In2GeS (space group R-3m) | DFT-HSE06 | formation energy: -0.10 eV/atom